Simulation summary

We ran r2SCAN on Ag6Si2Sr in P4/mmm and found that its principal EFG component V_zz at the Sr site is 0.59 ×10²¹ V/m², its asymmetry parameter of the electric field gradient at Sr is 0.00, its Sr NQCC (absolute value) is 4.37 MHz, its highest Sr NQR frequency is 0.728 MHz, its principal EFG component V_zz at the Si site is 1.76 ×10²¹ V/m² and its asymmetry parameter of the electric field gradient at Si is 0.00.

We ran r2SCAN on KNb3O9Sr2 in P-3m1 and found that its principal EFG component V_zz at the K site is 0.52 ×10²¹ V/m², its asymmetry parameter of the electric field gradient at K is 0.00, its K NQCC (absolute value) is 0.754 MHz, its highest K NQR frequency is 0.377 MHz, its principal EFG component V_zz at the Sr site is -0.69 ×10²¹ V/m² and its asymmetry parameter of the electric field gradient at Sr is 0.00.

When As4Ca2Cu3 in Ibam is calculated with r2SCAN, the principal EFG component V_zz at the Ca site is -0.15 ×10²¹ V/m², the asymmetry parameter of the electric field gradient at Ca is 0.34, the Ca NQCC (absolute value) is 0.148 MHz, the highest Ca NQR frequency is 0.031 MHz, the principal EFG component V_zz at the As site is 20.4 ×10²¹ V/m² and the asymmetry parameter of the electric field gradient at As is 0.10.

When CsBaBiCl6 in P-31c is calculated with r2SCAN+rVV10, the principal EFG component V_zz at the Cs site is 2.61 ×10²¹ V/m², the asymmetry parameter of the electric field gradient at Cs is 0.00, the Cs NQCC (absolute value) is 0.217 MHz, the highest Cs NQR frequency is 0.046 MHz, the principal EFG component V_zz at the Ba site is 5.99 ×10²¹ V/m² and the asymmetry parameter of the electric field gradient at Ba is 0.00.

When NH4KI2 in I41/amd is calculated with r2SCAN, the principal EFG component V_zz at the K site is 0.079 ×10²¹ V/m², the asymmetry parameter of the electric field gradient at K is 0.00, the K NQCC (absolute value) is 0.115 MHz, the highest K NQR frequency is 0.058 MHz, the principal EFG component V_zz at the N site is -0.185 ×10²¹ V/m² and the asymmetry parameter of the electric field gradient at N is 0.00.

We ran r2SCAN on Sb5Sc4Ti in I4/mmm and found that its principal EFG component V_zz at the Ti site is -1.52 ×10²¹ V/m², its asymmetry parameter of the electric field gradient at Ti is 0.72, its Ti NQCC (absolute value) is 9.07 MHz and its highest Ti NQR frequency is 1.84 MHz.

When MgSbZr in P4/nmm is calculated with r2SCAN, the principal EFG component V_zz at the Mg site is -1.72 ×10²¹ V/m², the asymmetry parameter of the electric field gradient at Mg is 0.00, the Mg NQCC (absolute value) is 8.26 MHz, the highest Mg NQR frequency is 2.48 MHz, the principal EFG component V_zz at the Zr site is 2.47 ×10²¹ V/m² and the asymmetry parameter of the electric field gradient at Zr is 0.00.

When Al4NiTb in Cmcm is calculated with r2SCAN, the principal EFG component V_zz at the Ni site is -1.86 ×10²¹ V/m², the asymmetry parameter of the electric field gradient at Ni is 0.96, the Ni NQCC (absolute value) is 7.30 MHz and the highest Ni NQR frequency is 4.17 MHz.

We ran r2SCAN on AgCr2S4 in C2/m and found that its principal EFG component V_zz at the Ag site is -2.44 ×10²¹ V/m², its asymmetry parameter of the electric field gradient at Ag is 0.87, its principal EFG component V_zz at the Cr site is -0.82 ×10²¹ V/m², its asymmetry parameter of the electric field gradient at Cr is 0.41, its Cr NQCC (absolute value) is 2.98 MHz and its highest Cr NQR frequency is 1.53 MHz.

When FePd2Pt2Rh in Pmc2_1 is calculated with r2SCAN, the principal EFG component V_zz at the Fe site is 1.16 ×10²¹ V/m², the asymmetry parameter of the electric field gradient at Fe is 0.25 and the principal EFG component V_zz at the Rh site is 0.91 ×10²¹ V/m².

When AuBa2Ga3Pd4 in P-4m2 is calculated with r2SCAN, the principal EFG component V_zz at the Ba site is 0.40 ×10²¹ V/m², the asymmetry parameter of the electric field gradient at Ba is 0.61, the Ba NQCC (absolute value) is 2.28 MHz and the highest Ba NQR frequency is 1.21 MHz.

When Au2F8Ru in P-1 is calculated with r2SCAN+rVV10, the principal EFG component V_zz at the Ru site is 11.2 ×10²¹ V/m², the asymmetry parameter of the electric field gradient at Ru is 0.82, the Ru NQCC (absolute value) is 125 MHz and the highest Ru NQR frequency is 34.0 MHz.

When Co4Ni2Rh3 in C2/m is calculated with r2SCAN, the principal EFG component V_zz at the Ni site is -0.77 ×10²¹ V/m², the asymmetry parameter of the electric field gradient at Ni is 0.20, the Ni NQCC (absolute value) is 3.02 MHz and the highest Ni NQR frequency is 1.52 MHz.

When caesium sulfide in P6_3/mmc is calculated with r2SCAN+rVV10, the principal EFG component V_zz at the S site is 1.13 ×10²¹ V/m², the asymmetry parameter of the electric field gradient at S is 0.00, the S NQCC (absolute value) is 1.90 MHz and the highest S NQR frequency is 0.952 MHz.

When CsTlGeF6 in P312 is calculated with r2SCAN, the principal EFG component V_zz at the Ge site is 0.47 ×10²¹ V/m², the asymmetry parameter of the electric field gradient at Ge is 0.00, the Ge NQCC (absolute value) is 2.23 MHz, the highest Ge NQR frequency is 0.372 MHz, the principal EFG component V_zz at the F site is 13.3 ×10²¹ V/m² and the asymmetry parameter of the electric field gradient at F is 0.11.

When NbRu2Si in P4/mmm is calculated with r2SCAN, the principal EFG component V_zz at the Ru site is -0.92 ×10²¹ V/m², the asymmetry parameter of the electric field gradient at Ru is 0.00, the Ru NQCC (absolute value) is 10.3 MHz, the highest Ru NQR frequency is 3.08 MHz, the principal EFG component V_zz at the Nb site is 6.62 ×10²¹ V/m² and the asymmetry parameter of the electric field gradient at Nb is 0.00.

When BCoTi in Pnma is calculated with r2SCAN, the principal EFG component V_zz at the Ti site is -1.05 ×10²¹ V/m², the asymmetry parameter of the electric field gradient at Ti is 0.47, the Ti NQCC (absolute value) is 6.26 MHz, the highest Ti NQR frequency is 1.31 MHz, the principal EFG component V_zz at the Co site is 2.77 ×10²¹ V/m² and the asymmetry parameter of the electric field gradient at Co is 0.84.

When Tc2Br8F in P-1 is calculated with r2SCAN+rVV10, the principal EFG component V_zz at the Tc site is -8.20 ×10²¹ V/m², the asymmetry parameter of the electric field gradient at Tc is 0.18, the Tc NQCC (absolute value) is 25.6 MHz, the highest Tc NQR frequency is 4.25 MHz, the principal EFG component V_zz at the F site is 17.2 ×10²¹ V/m² and the asymmetry parameter of the electric field gradient at F is 0.15.

When Cs2MgI2Br2 in I4/mmm is calculated with r2SCAN+rVV10, the principal EFG component V_zz at the Cs site is -2.80 ×10²¹ V/m², the asymmetry parameter of the electric field gradient at Cs is 0.00, the Cs NQCC (absolute value) is 0.232 MHz, the highest Cs NQR frequency is 0.050 MHz, the principal EFG component V_zz at the Mg site is -1.07 ×10²¹ V/m² and the asymmetry parameter of the electric field gradient at Mg is 0.00.

When Cs2CuF6K in Fm-3m is calculated with r2SCAN, the principal EFG component V_zz at the F site is 12.3 ×10²¹ V/m² and the asymmetry parameter of the electric field gradient at F is 0.00.

When RbZnMoF6 in Imma is calculated with r2SCAN+U, the principal EFG component V_zz at the Rb site is -1.39 ×10²¹ V/m², the asymmetry parameter of the electric field gradient at Rb is 0.77, the Rb NQCC (absolute value) is 4.49 MHz, the highest Rb NQR frequency is 2.46 MHz, the principal EFG component V_zz at the Zn site is -4.63 ×10²¹ V/m² and the asymmetry parameter of the electric field gradient at Zn is 0.07.

When CdCoDy4 in F-43m is calculated with r2SCAN, the principal EFG component V_zz at the Co site is 5.92 ×10²¹ V/m², the asymmetry parameter of the electric field gradient at Co is 0.00, the Co NQCC (absolute value) is 60.1 MHz, the highest Co NQR frequency is 12.9 MHz, the principal EFG component V_zz at the Cd site is 0.57 ×10²¹ V/m² and the asymmetry parameter of the electric field gradient at Cd is 0.00.

We ran r2SCAN on AuCu2Ga in Pmmn and found that its principal EFG component V_zz at the Cu site is -0.77 ×10²¹ V/m², its asymmetry parameter of the electric field gradient at Cu is 0.61, its Cu NQCC (absolute value) is 4.11 MHz, its highest Cu NQR frequency is 2.18 MHz, its principal EFG component V_zz at the Ga site is -2.41 ×10²¹ V/m² and its asymmetry parameter of the electric field gradient at Ga is 0.94.

We ran r2SCAN+rVV10 on Cs4PoO4 in P-1 and found that its principal EFG component V_zz at the Po site is -43.1 ×10²¹ V/m² and its asymmetry parameter of the electric field gradient at Po is 0.07.